{"formula": "L12 NbRh3", "xc": "revPBE+D3", "unit cell volume [Å³]": 56.32, "number of atoms in the cell": 4, "volume per atom [Å³]": 14.08}
{"formula": "F6 K2 Na1 Sb1", "sg": "Fm-3m", "xc": "r2SCAN", "volume of the unit cell (Z = 4) [Å³]": 677.2, "volume per atom [Å³]": 16.93}
{"formula": "Cs2 S10 Sb1 Sc5", "sg": "Pm", "xc": "r²SCAN+rVV10", "cell volume [Å³]": 435.8, "number of formula units Z": 1}
{"formula": "La2GaAlSi4", "sg": "Amm2", "xc": "PET-MAD-S 1.6 (machine-learned potential)", "cell volume V [Å³]": 322.1, "number of atoms in the cell": 16}
{"formula": "Ge5 Sn3", "sg": "P3m1", "xc": "PET-OMat-S+D3(BJ) (machine-learned potential)", "unit cell volume [Å³]": 442.2, "number of formula units Z": 2}
{"formula": "La2ScYO6", "sg": "P21/c", "xc": "PBEsol", "unit cell volume (Z = 2) [Å³]": 280.1}
{"formula": "Al3InN4", "sg": "P-43m", "xc": "SevenNet-l3i5 (machine-learned potential)", "cell volume [Å³]": 94.13, "number of formula units Z": 1, "volume per atom [Å³]": 11.77}
{"formula": "CmPt2", "sg": "Fd-3m", "xc": "r2SCAN", "cell volume V [Å³]": 457.5, "number of atoms in the cell": 24, "volume per atom [Å³]": 19.06}
{"formula": "Cr6GaSi", "sg": "Pm-3", "xc": "r2SCAN", "cell volume [Å³]": 99.36, "number of formula units Z": 1, "volume per atom [Å³]": 12.42}
{"formula": "Bi3 I4 Sb1", "sg": "Cm", "xc": "r²SCAN+rVV10", "unit cell volume [Å³]": 641.6, "number of atoms in the cell": 16, "volume per atom [Å³]": 40.10}
{"formula": "Mo1 Ta5", "sg": "P-3m1", "xc": "EAM (force field)", "volume of the conventional unit cell (Z = 1) [Å³]": 105.2}
{"formula": "Be1 Ge1 Ru1", "sg": "Pnma", "xc": "r2SCAN", "cell volume V [Å³]": 149.8, "number of formula units Z": 4}